Q: What does r2SCAN with HSE06 band edges give for an As dopant on a Si site in zinc-blende Ge0.5Si0.5 [F-43m] (in the growth that favours it most) (remark: further charges may be stable)?
A: The midgap formation energy is 0.58 eV.

Q: What does r2SCAN give for recoil-free γ-ray resonance absorption by europium-151 in Co1 Eu1 H6 Na1 [F-43m]?
A: The isomeric shift of Eu referred to EuF3 is -10.2 mm/s and the e²qQ for Eu is 0.00 mm/s.

Task: estimate the r2SCAN0 result for CsCl-type TmCd [Pm-3m].
Answer: elastic stiffness c33 96.9 GPa, elastic stiffness c44 60.1 GPa and elastic stiffness c66 60.1 GPa

Q: What does PBEsol give for Ba1 Ir1 Rh1 Si2 [I-4m2]?
A: The heat of formation is -0.86 eV atom⁻¹.

Task: estimate the r2SCAN result for Cu2 La3 Ni4 [C2/m].
Answer: mean Bader charge on lanthanum atoms 1.43 e, mean Bader charge on nickel atoms -0.76 e and mean Bader charge on copper atoms -0.62 e

Task: estimate the HSE06 result for an Os dopant on an Al site in amorphous O-Al (40 at.% Al, balance O) (mean over sites) (remark: this method missed its lab check; a learned potential made the glass).
Answer: ε_vert(+1→0) − E_VBM 4.33 eV, E_CBM − ε_vert(+1→0) 1.13 eV, ε_vert(0→+1) − E_VBM 1.57 eV, E_CBM − ε_vert(0→+1) 3.89 eV, ε_vert(-1→0) − E_VBM 2.43 eV and E_CBM − ε_vert(-1→0) 3.03 eV

Task: estimate the r2SCAN result for Ag1 Hf4 In5 [P4/mmm].
Answer: shortest Ag–In bond length 2.99 Å, shortest Hf–In bond length 3.09 Å and dNN(In–In) 3.12 Å

Q: What does r2SCAN+rVV10 shifted to the HSE06 gap give for C18H24CuN2O16S2 [P-1]?
A: The 589 nm refractive index along an indicatrix axis inclined at 47° to b is 1.53, the refractive index (589 nm, 35° from c) is 1.71 and the 589 nm refractive index along an indicatrix axis inclined at 44° to b is 1.74.

Q: What does HSE06 give for Al1 F6 In1 Sr1 [P312] (on the lattice of CaInAlF6)?
A: The calculated direct gap Eg,dir is 4.974 eV.

Q: What does r2SCAN give for Ga2 In1 Rh1 Sc4 [R-3m]?
A: The mean atomic volume is 19.1 Å3/atom.

Task: estimate the r2SCAN result for WRuAl2 [P4/mmm].
Answer: calculated density 9.718 g cm⁻³, average distance from each atom to its closest neighbor 2.723 Å, lattice constant a 3.907 Å, c lattice constant 3.793 Å and mean distance between the aluminum site and the 12 closest atoms 2.736 Å

Task: estimate the r2SCAN+rVV10 result for ZnBe4PoTe4 [R3m].
Answer: calculated Eg^dir 2.00 eV

Q: What does r2SCAN give for orthorhombic perovskite LuCoO3?
A: The bulk modulus is 231 GPa.

Task: estimate the r2SCAN+rVV10 result for Bi5 Ta3 [Pmma].
Answer: magnetic moment per atom 0.00 μ_B/atom

Q: What does r2SCAN+U give for Bi2 Ni1 O6 Zr1 [P21/c]?
A: The TN is 6.5 K, the MFA critical temperature Tc is 10 K, the paramagnetic Curie temperature θp is -8.3 K, the bandwidth of spin-wave excitations is 2.8 meV and the maximum spin wave speed c_max is 1.9 km s⁻¹.

Q: What does r2SCAN+rVV10 give for As1 Bi1 Cs4 Rb2 [P-6m2]?
A: The mean atomic volume is 49.5 Å3/atom.

Q: What does r2SCAN give for B2 C1 La1 Rh2 [I4/mmm]?
A: The ρλ product along the least favorable axis is 20.9 ×10⁻¹⁶ Ω m².

Task: estimate the r2SCAN result for In1 Mg2 Zr1 [P4/mmm].
Answer: bulk modulus 71 GPa

Q: What does HSE06 + spin-orbit coupling give for hole-type charge carriers in Ba2 Ga1 Ge1 N1 [P21/m]?
A: The S at carrier concentration 1e+18 cm⁻³ and T = 300 K is 487 μV/K, the S at carrier concentration 1e+19 cm⁻³ and T = 300 K is 291 μV/K, the S at carrier concentration 1e+20 cm⁻³ and T = 300 K is 108 μV/K and the S at carrier concentration 1e+21 cm⁻³ and T = 300 K is 27 μV/K.

Task: estimate the r2SCAN result for P2 S6 Zr1 [P42/m].
Answer: slope of Eg versus pressure 30.4 meV/GPa, calculated change in band gap per unit volumetric strain -0.70 eV, calculated rate of change of the minimum vertical gap with the natural logarithm of volume -0.15 eV and bulk modulus of elasticity 22.8 GPa

Task: estimate the r2SCAN result for Ir1 S1 Th2 [I41/amd].
Answer: bulk modulus 98 GPa

Task: estimate the HSE06 result for HfZr3O8 [Pm] (remark: doubtful: it includes the strain energy of another functional's geometry).
Answer: energy relative to the composition-weighted average of HfO2 and ZrO2 in their Pnma forms 0.413 meV/atom

Task: estimate the r2SCAN, for the best-conducting or the mean polarisation result for Co3Ga4 [Im-3m] (remark: above a zero of ε1 at 2.54 eV that is too damped to count).
Answer: lowest plasmon excitation energy (polarization-averaged or polarized along the best-conducting direction) 16.72 eV

Task: estimate the r2SCAN result for Mo1 Si1 [P4/nmm].
Answer: ρλ product along the least favorable axis 21.9 ×10⁻¹⁶ Ω m²